formula	space group	method	threshold photon energy ħω_ib for interband absorption [eV]	solar-weighted absorptance of an optically thick sample [%]	luminous transmittance T_lum for a 10 nm thin film [%]	hyperbolic bandwidth [eV]	mean ε2 over 800–2500 nm (interband only, no Drude term)
SiSe	C2	r2SCAN+rVV10	0.35	78	79	0.00	1.5